CoSnSi<sub>2</sub> (No. 123); r²SCAN; cell volume V: 66.08 Å³; number of atoms in the cell: 4
ZnFe3O6 (P1); r²SCAN+U; cell volume V (20 atoms): 201.4 Å³